defect chalcopyrite CdAl2S4 (I-4), electrons by r2SCAN + SOC => highest power factor over relaxation time (300 K) 2.2 ×10¹⁰ W/(m K² s), highest power factor over relaxation time (600 K) 6.0 ×10¹⁰ W/(m K² s), highest power factor over relaxation time (900 K) 15 ×10¹⁰ W/(m K² s)
orthorhombic PdSSn (Pca21) by r2SCAN => largest longitudinal e 0.31 C/m², largest longitudinal d 2.7 pC/N, largest shear d 5.5 pC/N, size of hydrostatic d 1.1 pC/N, largest longitudinal g 8.6 mV m/N, largest thickness coupling k2 0.2 %
tetragonal Ir4La2Si3Ti (P-4m2) by r2SCAN => permittivity at 633 nm (ε1) 11, permittivity at 633 nm (ε2) 15
tetragonal Ba2CaIn2O6 (I4/mmm), mobile electrons by r2SCAN + SOC => highest power factor over relaxation time (300 K) 2.7 ×10¹⁰ W/(m K² s), highest power factor over relaxation time (600 K) 7.9 ×10¹⁰ W/(m K² s), highest power factor over relaxation time (900 K) 14 ×10¹⁰ W/(m K² s)